First-principles data

Q: What does r2SCAN+U+rVV10 give for CrI$_6$Mn$_2$ (P2$_1$/c) (remark: the magnetic order is undecided)?
A: The magnetic moment is 0.00 μB per formula unit.

Task: estimate the HSEsol result for AlInMgTe$_4$ (I$\bar{4}$).
Answer: magnetic moment 0.00 μB per formula unit

Q: What does LDA give for FeMnNi$_9$Pd (Amm2) (remark: another spin order may be lower)?
A: The magnetic moment is 11.09 μB per formula unit.

Q: What does r2SCAN give for AgBiS (Pnma)?
A: The magnetic moment is 0.00 μB per formula unit.

Task: estimate the r2SCAN+rVV10 result for NbO$_4$V (P$\bar{4}$2$_1$m) (remark: other calculations of this phase find no net moment).
Answer: magnetic moment 2.00 μB per formula unit

Task: estimate the HSE06 result for Al15Ti8IrO40 (Pm).
Answer: magnetic moment 0.00 μB per formula unit

Q: What does r2SCAN give for Sc$_2$Te$_3$ (Fddd)?
A: The magnetic moment is 0.00 μB per formula unit.

Q: What does r2SCAN give for Fe$_2$Pd$_2$ScZr$_3$ (I4mm) (remark: another spin order may be lower)?
A: The magnetic moment is 1.79 μB per formula unit.

Task: estimate the PBE result for Co$_4$InSc$_4$Zn$_3$ (Amm2) (remark: another spin order may be lower).
Answer: magnetic moment 2.86 μB per formula unit

Task: estimate the r2SCAN+rVV10 result for Bi$_6$In$_2$Sr$_5$ (Pbam).
Answer: magnetic moment 0.00 μB per formula unit

Q: What does r2SCAN+U give for O$_{13}$Si$_4$V$_4$ (P$\bar{1}$)?
A: The magnetic moment is 0.00 μB per formula unit.

Task: estimate the MS2 result for half-Heusler BiNiY.
Answer: magnetic moment 0.00 μB per formula unit